DFT results

When AgAl5 [P-3m1] is calculated with r²SCAN, the L* (CIELAB colour) is 94, the a* is 0.00, the CIE b* is -1 and the metric chroma C*ab is 1.